Crystal	Space group	Case	Functional	Result	observed
Ni2Mn3V3O12	R3	-	r²SCAN+rVV10	crystallographic density Dx 5.35 g/cm³; decomposition energy ΔEd (compound minus competing phases) 27 meV/atom; E_coh per atom 5.65 eV per atom; Fermi-level density of states 0.37 per eV per atom	-
CrI2	P-31m	-	r²SCAN+rVV10	crystallographic density Dx 5.45 g/cm³; decomposition energy ΔEd (compound minus competing phases) 63 meV/atom; E_coh per atom 2.75 eV per atom; Fermi-level density of states 0.48 per eV per atom	CrI2 (phase not stated): density 5.196 g/cm³, cohesive energy 2.65 eV per atom (heats of formation)
Mo2B4C	P63/mmc	-	r2SCAN	crystallographic density Dx 6.64 g/cm³; decomposition energy ΔEd (compound minus competing phases) 163 meV/atom; E_coh per atom 6.46 eV per atom; Fermi-level density of states 0.12 per eV per atom	-
MnPt	I4_1/amd, No. 141	-	r2SCAN	crystallographic density Dx 14.01 g/cm³; decomposition energy ΔEd (compound minus competing phases) 107 meV/atom; E_coh per atom 5.11 eV per atom; Fermi-level density of states 0.28 per eV per atom	-
CoAsO4	P2/c, No. 13	-	r²SCAN+U	crystallographic density Dx 6.23 g/cm³; decomposition energy ΔEd (compound minus competing phases) 61 meV/atom	-
Cs6CdPb8	R-3, No. 148	-	r²SCAN+rVV10	crystallographic density Dx 5.99 g/cm³; E_coh per atom 2.38 eV per atom	-
SrFe2P2	I4/mmm, No. 139	-	r2SCAN	crystallographic density Dx 4.90 g/cm³; decomposition energy ΔEd (compound minus competing phases) -93 meV/atom; E_coh per atom 4.37 eV per atom; Fermi-level density of states 0.14 per eV per atom	-
NbSBr	R3m	-	r2SCAN	crystallographic density Dx 4.96 g/cm³; E_coh per atom 4.81 eV per atom	-
Fe(OH)3	Cc	-	r²SCAN+U+rVV10	crystallographic density Dx 3.42 g/cm³; decomposition energy ΔEd (compound minus competing phases) 18 meV/atom	Fe(OH)3 (phase not stated): density 3.12 g/cm³
BeAl2GeO6	P2_1, No. 4	-	r2SCAN	crystallographic density Dx 4.52 g/cm³; decomposition energy ΔEd (compound minus competing phases) 11 meV/atom; E_coh per atom 5.99 eV per atom	-
CsIn3	P6_3/mmc, No. 194	-	r²SCAN+rVV10	crystallographic density Dx 5.02 g/cm³; E_coh per atom 2.32 eV per atom; Fermi-level density of states 0.567 per eV per atom	-
Cs2NaAu3Bi2	R3m, No. 160	-	r²SCAN+rVV10	crystallographic density Dx 8.14 g/cm³; E_coh per atom 2.76 eV per atom	-
CuCoO2(OH)2	Pmc2_1, No. 26	-	r²SCAN+rVV10	crystallographic density Dx 5.21 g/cm³; decomposition energy ΔEd (compound minus competing phases) 8 meV/atom; E_coh per atom 4.20 eV per atom; Fermi-level density of states 0.02 per eV per atom	-
CaIn2Pb2	Cmmm, No. 65	-	r²SCAN+rVV10	crystallographic density Dx 8.27 g/cm³; decomposition energy ΔEd (compound minus competing phases) 50 meV/atom; E_coh per atom 3.05 eV per atom; Fermi-level density of states 0.38 per eV per atom	-
SrMg2N2	P-3m1, No. 164	-	r²SCAN+rVV10	crystallographic density Dx 3.83 g/cm³; decomposition energy ΔEd (compound minus competing phases) -42 meV/atom; E_coh per atom 3.96 eV per atom	-
Na3PO2S2	Fmm2, No. 42	-	r²SCAN+rVV10	crystallographic density Dx 2.30 g/cm³; decomposition energy ΔEd (compound minus competing phases) 50 meV/atom; E_coh per atom 4.05 eV per atom	-
TlHf2TaO8	P1	-	r2SCAN	crystallographic density Dx 10.24 g/cm³; decomposition energy ΔEd (compound minus competing phases) 54 meV/atom; E_coh per atom 6.72 eV per atom	-
YbIr2	Fd-3m, No. 227	-	r2SCAN	crystallographic density Dx 17.57 g/cm³; decomposition energy ΔEd (compound minus competing phases) -180 meV/atom; E_coh per atom 6.15 eV per atom	-
MgRuGe	Pnma	no spin	r2SCAN	crystallographic density Dx 6.74 g/cm³; E_coh per atom 4.30 eV per atom; Fermi-level density of states 0.405 per eV per atom	-
La2AsH3	P-3m1, No. 164	-	r2SCAN	crystallographic density Dx 5.82 g/cm³; E_coh per atom 4.05 eV per atom	-
NaH2BS3O12	C2	-	r²SCAN+rVV10	crystallographic density Dx 1.98 g/cm³; decomposition energy ΔEd (compound minus competing phases) 39 meV/atom; E_coh per atom 4.48 eV per atom	-
SrAuSb	P63/mmc	-	r2SCAN	crystallographic density Dx 7.96 g/cm³; decomposition energy ΔEd (compound minus competing phases) -132 meV/atom; E_coh per atom 3.61 eV per atom; Fermi-level density of states 0.03 per eV per atom	-
Li4Ta5Os5Al2	I-42m, No. 121	-	PBE	crystallographic density Dx 13.31 g/cm³; decomposition energy ΔEd (compound minus competing phases) 194 meV/atom; E_coh per atom 6.16 eV per atom; Fermi-level density of states 0.65 per eV per atom	-
La2RuI	P6_3/mmc, No. 194	-	r²SCAN+rVV10	crystallographic density Dx 6.78 g/cm³; decomposition energy ΔEd (compound minus competing phases) -11 meV/atom; E_coh per atom 5.02 eV per atom; Fermi-level density of states 0.51 per eV per atom	-
Li4Ni3MnO8	R-3m, No. 166	-	r2SCAN	crystallographic density Dx 4.77 g/cm³; decomposition energy ΔEd (compound minus competing phases) 22 meV/atom; E_coh per atom 4.64 eV per atom; Fermi-level density of states 0.27 per eV per atom	-
CdSbS2Br	C2/m	-	PBE	crystallographic density Dx 4.83 g/cm³; decomposition energy ΔEd (compound minus competing phases) 14 meV/atom; E_coh per atom 2.71 eV per atom	-
Th2Fe12Co3Ga2	R-3m, No. 166	-	r2SCAN	crystallographic density Dx 8.94 g/cm³; decomposition energy ΔEd (compound minus competing phases) 138 meV/atom; E_coh per atom 4.69 eV per atom; Fermi-level density of states 0.59 per eV per atom	-
AgSe2	Pa-3	-	r2SCAN	crystallographic density Dx 6.38 g/cm³; decomposition energy ΔEd (compound minus competing phases) -22 meV/atom; E_coh per atom 2.73 eV per atom; Fermi-level density of states 0.50 per eV per atom	-
CeRuOs	Imma, No. 74	-	r2SCAN	crystallographic density Dx 13.22 g/cm³; decomposition energy ΔEd (compound minus competing phases) 73 meV/atom; E_coh per atom 6.39 eV per atom; Fermi-level density of states 1.16 per eV per atom	-
InSCl	Pmmn, No. 59	-	r²SCAN+rVV10	crystallographic density Dx 4.23 g/cm³; decomposition energy ΔEd (compound minus competing phases) 15 meV/atom; E_coh per atom 3.41 eV per atom	-
LiRaF3	Pm-3m, No. 221	-	r2SCAN	crystallographic density Dx 7.12 g/cm³; decomposition energy ΔEd (compound minus competing phases) -24 meV/atom; E_coh per atom 4.87 eV per atom	-
Sr2CuO2Cl2	I4/mmm	-	r2SCAN	crystallographic density Dx 4.58 g/cm³; decomposition energy ΔEd (compound minus competing phases) -21 meV/atom; E_coh per atom 4.63 eV per atom	-